Simulation summary

| Compound | Symmetry | Method | Remark | Result |
|---|---|---|---|---|
| V9Co3Ge7 | P-6 | DFT (PBE) | - | unit-cell volume (19 atoms) 261.1 Å³ |
| Sr3C4Te | C2/m | r2SCAN+rVV10 | - | unit-cell volume 372.2 Å³; number of atoms in the cell 16 |
| MgHgSeS | P3m1 | r2SCAN+rVV10 | - | unit-cell volume 102.7 Å³; number of formula units Z 1 |
| Nb6C3N2 | C2/m | r2SCAN meta-GGA | - | unit-cell volume 263.1 Å³; number of atoms in the cell 22 |
| CdMnO2 | R-3m | r2SCAN+U | - | unit-cell volume (hexagonal axes) 144.1 Å³; number of formula units Z 3 |
| Zn2InGaAl2Sn2N8 | Pc | r2SCAN+rVV10 | - | unit-cell volume 400.3 Å³; number of formula units Z 2; volume per atom 12.51 Å³ |
| Ca3Pd8In | R3m | r2SCAN meta-GGA | - | unit-cell volume (hexagonal axes) 663.5 Å³; number of atoms in the cell 36 |
| Be2CoO3 | Cmc21 | r2SCAN meta-GGA | - | unit-cell volume 196.6 Å³; number of formula units Z 4 |
| Ag2Al3 | P-1 | r2SCAN meta-GGA | - | unit-cell volume 164.2 Å³; number of atoms in the cell 10; volume per atom 16.42 Å³ |
| AgAl | R-3m | EAM (force field) | doubtful: it relaxed to a cell whose proportions differ from the given one's by over 8% | unit-cell volume (hexagonal axes) 99.87 Å³; number of formula units Z 3; volume per atom 16.65 Å³ |
| Ag3CuPd2Sn2 | Amm2 | r2SCAN meta-GGA | - | unit-cell volume 272.0 Å³; number of formula units Z 2 |
| PbPd6Bi | Amm2 | MACE-MPA-0 (machine-learned potential) | - | unit-cell volume 851.0 Å³; number of formula units Z 6; volume per atom 17.73 Å³ |
| TiVC | I41md | HSE06 hybrid DFT | - | unit-cell volume (Z = 8) 280.2 Å³ |
| BaPb3Ca4Te8 | I4/mmm | PET-OMat-S (machine-learned potential) | - | unit-cell volume (32 atoms) 1134 Å³ |
| Y3LuB4 | Cm | PET-OMAD-S (machine-learned potential) | - | unit-cell volume (Z = 2) 275.4 Å³ |
| Bi2O2Se | I4/mmm | r2SCAN meta-GGA | - | unit-cell volume 185.7 Å³; number of formula units Z 2 |
| InAlAsP | P3m1 | DFT (PBE) | - | unit-cell volume (4 atoms) 99.48 Å³ |
| Ga2GePo | I-42d | r2SCAN+rVV10 | - | unit-cell volume 439.8 Å³; number of formula units Z 4 |
| ScAlN2 | P-4m2 | DFT-LDA | - | unit-cell volume 48.01 Å³; number of atoms in the cell 4 |
| HfZrTi3N5 | Imm2 | PET-MAD-S 1.6 (machine-learned potential) | - | unit-cell volume (20 atoms) 211.4 Å³ |
| Sc5Pd4Zn | P4/mmm | PET-OMat-S (machine-learned potential) | - | unit-cell volume 183.5 Å³; number of atoms in the cell 10; volume per atom 18.35 Å³ |
| Mo | Cccm | PET-OMat-S (machine-learned potential) | - | unit-cell volume (12 atoms) 193.7 Å³; volume per atom 16.14 Å³ |
| CoCu4In | F-43m | GAM | not the ground state; doubtful | unit-cell volume 340.5 Å³; number of formula units Z 4; volume per atom 14.19 Å³ |
| Pt2CuGa | Pmmn | r2SCAN meta-GGA | - | unit-cell volume 111.7 Å³; number of atoms in the cell 8; volume per atom 13.96 Å³ |